Simulation summary

| crystal | symmetry | theory | result |
|---|---|---|---|
| KZnP | P6₃/mmc, No. 194 | PET-MAD-S 1.6+D3(BJ) (machine-learned potential) | cell volume V (Z = 2) 140.2 Å³ |
| Al₄BAs₅ | R3m, No. 160 | r2SCAN+rVV10 | volume of the unit cell (hexagonal axes) 629.7 Å³; number of formula units Z 3 |
| CuAu2SbSe4 | I-4 | r2SCAN meta-GGA | volume of the unit cell 406.4 Å³; number of formula units Z 2; volume per atom 25.40 Å³ |
| MnCoS | F-43m, No. 216 | PET-OMat-S (machine-learned potential) | cell volume V (12 atoms) 161.8 Å³ |
| sillimanite (Al₂SiO₅) | Pnma, No. 62 | rigid-ion Morse (force field) | unit cell volume 321.0 Å³; number of atoms in the cell 32 |
| Co₃Ni₇ | C2/m, No. 12 | r2SCAN meta-GGA | unit cell volume 212.0 Å³; number of atoms in the cell 20 |
| Bi₂SbCl | R-3m, No. 166 | PET-OMat-S (machine-learned potential) | cell volume (hexagonal axes, 12 atoms) 354.1 Å³ |
| Y₂CuTe | Cmcm, No. 63 | r2SCAN+rVV10 | conventional cell volume 403.2 Å³; number of formula units Z 4; volume per atom 25.20 Å³ |
| Te4As3PS2 | Cm | DFT-LDA | volume of the conventional unit cell (Z = 2) 479.9 Å³ |
| Ti₃Pt₄Bi₄ | I-42m, No. 121 | DFT (PBEsol) | unit cell volume 494.0 Å³; number of formula units Z 2 |
| CdGeN2 | R-3m | DFT (PBEsol) | volume of the unit cell (hexagonal axes) 131.5 Å³; number of atoms in the cell 12 |
| BaHg | Pm-3m, No. 221 | r2SCAN meta-GGA | volume of the unit cell 72.24 Å³; number of atoms in the cell 2 |
| MoZn | P2₁/m, No. 11 | PET-MAD-S 1.6 (machine-learned potential) | unit-cell volume 58.98 Å³; number of atoms in the cell 4; volume per atom 14.74 Å³ |
| EuPtGa | Pnma, No. 62 | r2SCAN meta-GGA | volume of the conventional unit cell (12 atoms) 248.9 Å³ |
| Mo₂SSe₃ | P3m1, No. 156 | PBE+D3(BJ) | unit cell volume 114.2 Å³; number of formula units Z 1 |
| BaHfN₂ | P6₃/mmc, No. 194 | r2SCAN meta-GGA | unit cell volume 123.4 Å³; number of formula units Z 2 |
| AlIn₄GaP₄As₂ | Cm, No. 8 | HSE06 hybrid DFT | unit cell volume (Z = 2) 593.1 Å³ |
| PbH3Br | Cmc21 | PBEsol+D3(BJ) | unit cell volume 338.6 Å³; number of formula units Z 4; volume per atom 16.93 Å³ |
| Ta3WS8 | Imm2 | r2SCAN+rVV10 | unit cell volume (Z = 2) 456.2 Å³ |
| B₇N₄P₃ | I-4m2, No. 119 | r2SCAN meta-GGA | volume of the unit cell 228.1 Å³; number of atoms in the cell 28; volume per atom 8.147 Å³ |
| HfZrCo₄ | F-43m, No. 216 | DFT (PBEsol) | unit cell volume 312.5 Å³; number of formula units Z 4 |
| MoMn₃B₄ | Pm, No. 6 | r2SCAN meta-GGA | unit-cell volume 72.48 Å³; number of formula units Z 1; volume per atom 9.060 Å³ |
| TiCo₆Ge₆ | P6/mmm, No. 191 | DFT (PBE) | cell volume 168.9 Å³; number of formula units Z 1 |
| Pb2Fe3O6Br | P-1 | r2SCAN+U | conventional cell volume 209.2 Å³; number of atoms in the cell 12; volume per atom 17.43 Å³ |